Formula & Space group & Method & Remark & Result \\
\hline
In2ZrHf3C2 & P3m1 & r2SCAN & - & unit cell volume (8 atoms) 141.9 Å³ \\
VCr2 & Cmcm & PET-OMat-S (machine-learned potential) & - & unit cell volume 144.8 Å³; number of atoms in the cell 12 \\
Al2MgSe4 & I-4 & r2SCAN & - & unit cell volume (Z = 2) 358.0 Å³ \\
Zn4S3O & P-43m & MACE-MPA-0 (machine-learned potential) & - & unit cell volume 142.9 Å³; number of atoms in the cell 8; volume per atom 17.87 Å³ \\
Al3CuAg4 & P2/m & optB86b-vdW & - & unit cell volume (8 atoms) 126.7 Å³ \\
C12As4N12IF31 & P1 & HSE06+D3 & - & unit cell volume 855.6 Å³; number of atoms in the cell 60 \\
rock-salt YO & - & r2SCAN & - & unit cell volume (8 atoms) 110.3 Å³ \\
ordered ZnSe0.5Te0.5 & R3m & Stillinger-Weber (force field) & - & unit cell volume (hexagonal axes) 1228 Å³; number of atoms in the cell 48 \\
BiLaO2Br2 & P4mm & PET-OMAD-S (machine-learned potential) & doubtful: it relaxed to a cell whose proportions differ from the given one's by over 8% & unit cell volume 134.9 Å³; number of formula units Z 1 \\
RuKH3 & P63/mmc & r2SCAN & - & unit cell volume 138.2 Å³; number of formula units Z 2 \\
InSbSnS & R3m & SevenNet-l3i5 (machine-learned potential) & - & unit cell volume (hexagonal axes) 390.2 Å³; number of formula units Z 3 \\
anatase TiO2 & I41/amd & GFN1-xTB (tight binding) & - & unit cell volume (12 atoms) 122.2 Å³; volume per atom 10.18 Å³ \\
Zn2MgO3 & I-4m2 & PET-OMat-S (machine-learned potential) & - & unit cell volume (12 atoms) 148.0 Å³ \\
AlPt2NaO6 & P63/mcm & r2SCAN & - & unit cell volume 271.6 Å³; number of formula units Z 2 \\
Hf2Au & I4/mmm & r2SCAN & - & unit cell volume 121.0 Å³; number of atoms in the cell 6 \\
HfSSe & P3m1 & r²SCAN+D3(BJ) & - & unit cell volume (Z = 3) 213.9 Å³; volume per atom 23.76 Å³ \\